NiPtIrO₆ in P-31c, (10-12) slab, terminated by 2 O over 2 O and PtIr | DFT (r2SCAN) | moment within spheres of topmost atoms (Ir) 0.25 μB | moment within spheres of topmost atoms (Ni) 1.52 μB